Calculated properties

Calculations on ordered HgS0.25Te0.75 (space group #160) (lattice fixed to that of Cd4STe3) with DFT (r2SCAN) (remark: without LO-TO splitting) yield a top zone-centre optical mode of 240 cm^-1.
Calculations on BeSTe2Zn2 (space group #186) with hybrid DFT (HSE06) yield a lowest optical phonon frequency at Γ (imaginary shown as negative) of 30.81 cm^-1.
With HSE06+D3, we obtain for AlAuSiTe4 (space group #82) a calculated smallest valence-to-conduction band separation at the same k-point of 1.17 eV, a ρ of 6.39 g/cm³ and an energy relative to competing phases of 65 meV atom⁻¹.
With DFT (r2SCAN), we obtain for CuF11NaZr2 (space group #2) a stiffness matrix element C11 of 44.9 GPa, a stiffness matrix element C12 of 18.7 GPa, a stiffness matrix element C13 of 28.5 GPa, a stiffness matrix element C22 of 60.1 GPa, a stiffness matrix element C23 of 32.9 GPa and a stiffness matrix element C33 of 134 GPa.
With MACE-MPA-0 (machine-learned potential), we obtain for Pt2Ta (space group #227) a ΔEf of -0.26 eV/atom.
With DFT (r2SCAN), we obtain for Hf4N5Sc (space group #87) a wavenumber shift per unit pressure of the highest-lying mode of 3.5 cm-1/GPa, a mode Grüneisen parameter γ(ω_max) of 1.79, a lowest Grüneisen parameter among modes from 50 cm-1 upward of 1.08 and a bulk modulus of 269 GPa.
Calculations on Ag2Rb2S4Th (space group #12) with r2SCAN+D4 yield a relative permittivity εr (electronic contribution, averaged over directions) of 4.895 and a mean long-wavelength refractive index of 2.212.
With DFT (r2SCAN), we obtain for Ni2PtSi (space group #123) an ε″ (interband, 3 eV) of 12 and an ε″ (interband, 5 eV) of 7.5.
Calculations on Fm-3m Na2O(110) on I-42d CuGaSe2(110) with r2SCAN+rVV10 yield a work per unit area to separate the interface into two free surfaces of 1.36 J/m2, a minimum distance across the interface d_min of 1.88 Å and an interfacial dipole shift of -3.15 eV.
With r2SCAN+U, we obtain for CrLaO6Te (space group #163) an average on-site force constant of La of 149 N/m, an average on-site force constant of Cr of 390 N/m, an average on-site force constant of Te of 740 N/m and an average on-site force constant of O of 225 N/m.
With hybrid DFT (HSE06), we obtain for Cs5HI4 (space group #79) a calculated band gap of 4.06 eV.
Calculations on PdRh2Ru (space group #166) with DFT (r2SCAN) yield a ruthenium 4d density of states at the Fermi energy per eV per ruthenium atom of 1.01, a rhodium 4d density of states at the Fermi energy per eV per rhodium atom of 0.92 and a palladium 4d density of states at the Fermi energy per eV per palladium atom of 0.64.
With r2SCAN+rVV10, we obtain for Fe2S3Ta (space group #11) a nearest-neighbour Fe–S distance of 2.32 Å and a nearest-neighbour Ta–S distance of 2.39 Å.
Calculations on Nb3O6Sn (space group #193) with DFT (r2SCAN) yield an average Bader charge of Sn of 1.52 e, an average Bader charge of Nb of 1.96 e and an average Bader charge of O of -1.23 e.
Calculations on ordered Ba0.5Sr0.5Ga2 (space group #191) with DFT (r2SCAN) yield a N(EF) of 0.50 per eV per atom.
Calculations on CoCsSe3Ti (space group #11) with r2SCAN+rVV10 yield an electron effective mass along b of 0.51 m_0, an electron effective mass me* at 9° from c of 2.0 m_0 and a mn* at 9° to the bc-plane normal of 11 m_0.